Calculations on PbNi6La12 [Im-3] with r2SCAN meta-GGA yield a magnetic moment per atom of 0.00 μB per atom.
With r2SCAN meta-GGA, we obtain for Pd6NiBi [P4/mmm] a magnetic moment per atom of 0.25 μB per atom.
Calculations on CuRe2N4H12O8 [P-1] with r2SCAN+rVV10 yield a magnetic moment per atom of 0.04 μB per atom.
Calculations on double perovskite MoNiBa2O6 with r2SCAN+U yield a magnetic moment per atom of 0.00 μB per atom.
With DFT (PBEsol), we obtain for Ga3GdO6 [R3] a magnetic moment per atom of 0.70 μB per atom.
With PBEsol+SOC, we obtain for the (11-20) surface of LaCo2 [P6/mmm] (5.8 Å film) a magnetic moment per atom of 0.75 μB per atom.
Calculations on Co2Fe2YB [Cmm2] with r2SCAN meta-GGA yield a magnetic moment per atom of 0.00 μB per atom. Experiment gives Co2Fe2YB (P6/mmm) a saturation moment per atom of 0.917 μB.